Compound, Space group, Functional, Theoretical energy gap E_g in the insulating spin channel [eV]
Ba1 F6 K1 Zn1, #149, r²SCAN, 6.93